Simulation summary

LiSnP3O9 (P-1); DFT (r2SCAN); unit cell volume (Z = 2): 355.3 Å³
tetragonal ordered Ba2Sb0.5As0.5 (P4/mmm); AM05; unit cell volume (6 atoms): 242.4 Å³; volume per atom: 40.40 Å³
tetragonal ZnPdCaSi2 (I-4m2); DFT (r2SCAN); unit cell volume (10 atoms): 173.2 Å³
rhombohedral HgCdTe2 (R3m); DFT-PBEsol; unit cell volume (hexagonal axes): 824.0 Å³; number of formula units Z: 6
SrYAg2 (P4/mmm); MS-B86bl; unit cell volume (Z = 1): 108.5 Å³; volume per atom: 27.14 Å³
LuNi2B2C (I4/mmm); DFT-PBE; unit cell volume (Z = 2): 127.4 Å³; volume per atom: 10.62 Å³
NaCl-type KBr; rVV10; unit cell volume: 281.5 Å³; number of formula units Z: 4
Sr2Hg4CdIn (R-3m); PET-OMAD-S (machine-learned potential); unit cell volume (hexagonal axes, 24 atoms): 605.9 Å³; volume per atom: 25.25 Å³
orthorhombic ZrCuKTe3 (Cmcm); hybrid DFT (HSE06); unit cell volume: 721.2 Å³; number of formula units Z: 4
Hf2WPd (P4/mmm); PET-OMat-S (machine-learned potential); unit cell volume: 73.45 Å³; number of atoms in the cell: 4
trigonal Al2BaSi2 (P-3m1); DFT (r2SCAN); unit cell volume (5 atoms): 121.3 Å³
hexagonal GaTlSeTe (P-6m2); DFT (LDA); unit cell volume: 225.6 Å³; number of formula units Z: 2
tetragonal In2SbSe (P4/mmm); r2SCAN+rVV10; unit cell volume (Z = 1): 104.3 Å³
rhombohedral In7P5Sb2 (R3m); DFT (r2SCAN); unit cell volume (hexagonal axes): 1188 Å³; number of atoms in the cell: 42
hexagonal Nb2SrBa3O9 (P6_3/m); DFT (r2SCAN); unit cell volume (30 atoms): 495.6 Å³
trigonal PdO2 (P-3m1); rVV10 (remark: doubtful: it relaxed to a cell whose proportions differ from the given one's by over 8%); unit cell volume (Z = 1): 34.89 Å³
orthorhombic RuTa (Cmmm); DFT-PBEsol; unit cell volume: 123.9 Å³; number of formula units Z: 4; volume per atom: 15.49 Å³
orthorhombic Ca2Ge2Bi (Cmmm); r2SCAN+rVV10; unit cell volume: 256.2 Å³; number of formula units Z: 2
tetragonal Hg4Au (I4/m); DFT (r2SCAN); unit cell volume: 242.9 Å³; number of formula units Z: 2; volume per atom: 24.29 Å³
halite (NaCl); PET-OMat-S (machine-learned potential); unit cell volume: 184.7 Å³; number of formula units Z: 4; volume per atom: 23.08 Å³
triclinic Nb11RuBi4O36 (P-1); DFT (r2SCAN); unit cell volume (Z = 1): 665.6 Å³
CuFe3O6 (Pc); DFT (r2SCAN); unit cell volume (Z = 2): 196.2 Å³; volume per atom: 9.810 Å³
rock-salt GeSe (Fm-3m); DFT-PBEsol; unit cell volume: 172.1 Å³; number of formula units Z: 4
rhombohedral Zn3Hg3CdSe7 (R3m); Stillinger-Weber (force field); unit cell volume (hexagonal axes, 42 atoms): 1075 Å³
tetragonal TiSnSr2O6 (P4/mmm); SevenNet-0 (machine-learned potential); unit cell volume: 130.8 Å³; number of formula units Z: 1
monoclinic Fe2CuO4 (Cm); DFT (r2SCAN); unit cell volume: 293.2 Å³; number of formula units Z: 4
orthorhombic Pb2PtRhCs (Cccm); DFT-PBE; unit cell volume: 613.8 Å³; number of atoms in the cell: 20
orthorhombic MgCdBr2I2 (Pmm2); PBE+D3(BJ); unit cell volume: 214.7 Å³; number of formula units Z: 1
hexagonal InPt2As (P-6m2); r2SCAN+rVV10; unit cell volume: 75.04 Å³; number of formula units Z: 1; volume per atom: 18.76 Å³
cubic ordered RbK0.75Na0.25O (P-43m); DFT (r2SCAN); unit cell volume (12 atoms): 271.1 Å³
trigonal VTi2CN2 (P3m1); DFT (r2SCAN); unit cell volume: 56.06 Å³; number of atoms in the cell: 6; volume per atom: 9.344 Å³
monoclinic W2InLiO8 (P2); PBE+U; unit cell volume (Z = 1): 145.5 Å³